{"formula": "Sr3Mn2Sn7", "sg": "Cmmm", "xc": "r2SCAN meta-GGA", "volume [Å³/atom]": 28}
{"formula": "NbF5", "sg": "Pnma, no. 62", "xc": "r2SCAN+rVV10 shifted to the HSE06 gap", "onset of direct absorption at 1 per μm [eV]": 7.54, "calculated onset above band gap [eV]": 0.44, "onset of direct absorption at 10 per μm [eV]": 7.80, "direct absorption at 589 nm [per μm]": 0.00, "efficiency of an ideal solar cell 0.5 μm thick by direct absorption [%]": 0.0}
{"formula": "Ba2Rh4Sn3Bi", "sg": "P-4m2", "xc": "r2SCAN meta-GGA", "net magnetic moment [μB/atom]": 0.0}
{"formula": "Mg2Mo3O8", "sg": "P63mc", "case": "(10-10) surface, ending in 2 O over Mg2O2", "xc": "r2SCAN+U", "filled surface states above valence top [eV]": 1.48, "empty surface states below conduction bottom [eV]": 0.25, "tensile surface stress averaged over directions [N/m]": -1.7}
{"formula": "Cs2CaMnI6", "sg": "P-3m1, no. 164", "xc": "HSE06 hybrid DFT", "sizes of the largest moments within atomic spheres (Mn) [μB]": 4.63}
{"formula": "AuSbSe3", "sg": "C2/m, no. 12", "xc": "r2SCAN+rVV10", "elastic constant (C11) [GPa]": 57.8, "elastic constant (C12) [GPa]": 10.5, "elastic constant (C13) [GPa]": 22.9, "elastic constant (C22) [GPa]": 35.0, "elastic constant (C23) [GPa]": 17.5, "elastic constant (C33) [GPa]": 71.1}
{"formula": "YBi3Te6", "sg": "P2_1/m, no. 11", "xc": "r2SCAN shifted to the HSE06 gap+SOC", "refractive index at long wavelengths": 4.80, "electronic permittivity": 23.0, "refractive index at 589 nm": 4.26, "birefringence at long wavelengths": 0.575, "birefringence at 589 nm": 0.165, "onset of direct absorption at 1 per μm [eV]": 0.43}
{"formula": "In0.3125Ga0.6875As0.3125Sb0.6875/In0.1875Al0.75Ga0.0625As heterojunction (substrate: InP(001))", "xc": "HSE06+SOC", "hole barrier from the first layer into the second [eV]": 1.04, "calculated second layer's gap [eV]": 1.72}
{"formula": "La6Ge2PSe3", "sg": "C2/m", "xc": "r2SCAN+rVV10", "volume [Å³/atom]": 29}
{"formula": "Ba3InRu2O9", "sg": "P63/mmc", "xc": "r2SCAN meta-GGA", "net magnetic moment [μB/atom]": 0.0}
{"formula": "V4WIr5", "sg": "P4/mmm, no. 123", "xc": "r2SCAN meta-GGA", "interband ε2 (0.5 eV)": 30, "interband ε2 (0.75 eV)": 23, "interband ε2 (1 eV)": 23, "interband ε2 (1.25 eV)": 27, "interband ε2 (1.5 eV)": 28, "interband ε2 (2 eV)": 32}
{"formula": "Rb2NaGaI4", "sg": "P2/m, no. 10", "xc": "r2SCAN+SOC", "valence spin splitting [meV]": 0.00, "valence spin splitting coefficient α [eV Å]": 0.00, "conduction spin splitting [meV]": 0.00, "conduction spin splitting coefficient α [eV Å]": 0.00}
{"formula": "Ta2NbFe9", "sg": "R-3m, no. 166", "xc": "r2SCAN meta-GGA", "site moments (Ta) [μB]": -0.52, "site moments (Nb) [μB]": -0.76}
{"formula": "IrZn2Sb", "sg": "P21/c", "xc": "r2SCAN+rVV10", "volume [Å³/atom]": 18}
{"formula": "Tl2CdMoF6", "sg": "Fm-3m, no. 225", "xc": "r2SCAN+U", "interband ε2 (0.5 eV)": 0.00, "interband ε2 (0.75 eV)": 1.0, "interband ε2 (1 eV)": 14, "interband ε2 (1.25 eV)": 3.5, "interband ε2 (1.5 eV)": 1.4, "interband ε2 (2 eV)": 1.8}
{"formula": "TeSe5", "sg": "C2, no. 5", "case": "selenium-site chlorine, site 4c at 0.11 0.62 0.82", "xc": "HSE06 hybrid DFT", "transition level above valence band (+1/0) [eV]": 0.63, "transition level below conduction band (+1/0) [eV]": 0.75, "transition level above valence band (0/-1) [eV]": 1.11, "transition level below conduction band (0/-1) [eV]": 0.27}
{"formula": "Ni3Te2", "sg": "R32, no. 155", "xc": "r2SCAN meta-GGA", "colour CIELAB (L*)": 81, "colour CIELAB (a*)": -1, "colour CIELAB (b*)": 7, "colour CIELAB (C*)": 7}
{"formula": "Mg2Hg2SSe3", "sg": "P3m1, no. 156", "xc": "PET-OMAD-S (machine-learned potential)", "lowest optical phonon at the zone centre (negative if imaginary) [cm⁻¹]": 18.63}
{"formula": "HfRe2", "sg": "P6_3/mmc, no. 194", "xc": "r2SCAN meta-GGA", "interband ε2 (0.5 eV)": 76, "interband ε2 (0.75 eV)": 49, "interband ε2 (1 eV)": 37, "interband ε2 (1.25 eV)": 31, "interband ε2 (1.5 eV)": 35, "interband ε2 (2 eV)": 37}
{"formula": "Cd2GeSiAs4", "sg": "I-4, no. 82", "xc": "r2SCAN+rVV10", "rms displacement along one axis at 0 K (Cd) [Å]": 0.046, "rms displacement along one axis at 0 K (Ge) [Å]": 0.042, "rms displacement along one axis at 0 K (Si) [Å]": 0.049, "rms displacement along one axis at 0 K (As) [Å]": 0.042}
{"formula": "C11H9F2N3O2", "sg": "P2_1, no. 4", "xc": "HSE06 hybrid DFT", "calculated band gap [eV]": 5.1}
{"formula": "Ti3SiC2", "sg": "P63/mmc", "xc": "r2SCAN meta-GGA", "nearest neighbours (Ti–C) [Å]": 2.09, "nearest neighbours (Ti–Si) [Å]": 2.70}
{"formula": "Tl2HgSnTe4", "sg": "I-42m, no. 121", "xc": "r2SCAN+rVV10", "distance to the next valence band [eV]": 0.60}
{"formula": "RbInS2", "sg": "R-3m", "xc": "r2SCAN meta-GGA", "mean electron effective mass [m_e]": 0.23}
{"formula": "NbPt", "sg": "P2/m, no. 10", "case": "+3.38% shear strain between [001] and [010]", "xc": "r2SCAN meta-GGA", "mean distance to the nearest neighbour [Å]": 2.775, "shortest distance from Nb to its first shell of neighbours [Å]": 2.767, "longest distance from Nb to its first shell of neighbours [Å]": 2.995}
{"formula": "C12H16BN6NaS3", "sg": "P-1, no. 2", "xc": "r2SCAN+rVV10", "distance to the next valence band [eV]": 0.18}
{"formula": "Ta5VW6", "sg": "Immm, no. 71", "xc": "r2SCAN meta-GGA", "states at the Fermi level per eV per atom of its element (Ta 5d)": 0.51, "states at the Fermi level per eV per atom of its element (V 3d)": 0.88, "states at the Fermi level per eV per atom of its element (W 5d)": 0.75}
{"formula": "InGa2Sb3", "sg": "Cc, no. 9", "case": "gallium vacancy defect, site 4a at 0.5 0.25 1.0", "xc": "r2SCAN+rVV10 with HSE06 band edges", "remark": "further charges may be stable", "unpaired electrons (charge +1)": 0.00, "unpaired electrons (charge 0)": 1, "unpaired electrons (charge -3)": 0.00}
{"formula": "La2IrIn8", "sg": "P4/mmm", "xc": "r2SCAN meta-GGA", "plasma frequency [eV]": 4.47, "rms Fermi velocity [×10⁵ m/s]": 7.18, "resistivity times mean free path [×10⁻¹⁶ Ω m²]": 18.6, "lowest plasma frequency [eV]": 3.09, "highest plasma frequency [eV]": 5.02, "resistivity times mean free path along best axis [×10⁻¹⁶ Ω m²]": 15.0}
{"formula": "Pt2Au2IrO5", "sg": "Pmn2_1, no. 31", "xc": "r2SCAN meta-GGA", "density [g/cm³]": 13.96, "energy above competing phases [meV/atom]": 78, "cohesive energy [eV/atom]": 4.46, "states at Fermi level [per eV per atom]": 0.35}
{"formula": "Ga2CrMoO6", "sg": "C2/c, no. 15", "xc": "r2SCAN+U", "bulk modulus [GPa]": 181}
{"formula": "LiGaS2", "sg": "I-42d, no. 122", "xc": "r2SCAN+D4", "formation energy [eV/atom]": -1.3}